Computed values

HfNb$_3$O$_6$ (#148) | DFT (r2SCAN) | unit cell volume (hexagonal axes): 837.6 Å³ | number of atoms in the cell: 60